HSE06 predicts that monoclinic HfCu₂Li₂S₄ (C2/m, no. 12) has a computed direct band gap of 1.21 eV, a computed energy gap including spin-orbit interaction of 1.22 eV and a computed direct band gap with SOC of 1.22 eV.
r2SCAN+rVV10 gives tetragonal PuCl₄F (I4/m, no. 87) a computed direct band gap of 1.11 eV and a computed energy gap including spin-orbit interaction of 1.12 eV.
HSE06 predicts that monoclinic C₉H₁₃NO₃ (P2₁, no. 4) has a computed direct band gap of 4.63 eV and a computed energy gap including spin-orbit interaction of 4.60 eV.
HSE06 gives rhombohedral AcIn₂RbBr₆ (R3, no. 146) a computed direct band gap of 4.10 eV, a computed energy gap including spin-orbit interaction of 3.84 eV and a computed direct band gap with SOC of 4.00 eV.
r2SCANh predicts that monoclinic HgCu₂GeSeS₃ (Cm, no. 8) has a computed direct band gap of 0.85 eV, a ρ of 5.79 g/cm3 and a signed distance to the hull of all other phases (positive above) of 13 meV per atom.
r2SCAN+rVV10 predicts that monoclinic C₁₆H₁₁NOS (Cc, no. 9) has a computed direct band gap of 2.47 eV.
HSE06 predicts that monoclinic NiMgI₄ (P2/m, no. 10) has a computed direct band gap of 2.71 eV and a computed energy gap including spin-orbit interaction of 2.43 eV.
r2SCANh gives NaLiHSiB3O8 (P21/c) a computed direct band gap of 6.95 eV.
HSE06 gives orthorhombic Sc₈Ni₂BaO₁₅ (Cmc2₁, no. 36) a computed direct band gap of 5.32 eV.
r²SCAN gives rhombohedral SnMgLa₂O₆ (R3̄, no. 148) a computed direct band gap of 5.12 eV and a computed energy gap including spin-orbit interaction of 4.99 eV.
HSE06 gives monoclinic Ga₂Rb₂As₂O (C2/m, no. 12) a computed direct band gap of 1.85 eV and a computed energy gap including spin-orbit interaction of 1.65 eV.
HSE06 gives low-temperature argyrodite Cu₈GeS₆ a computed direct band gap of 1.80 eV.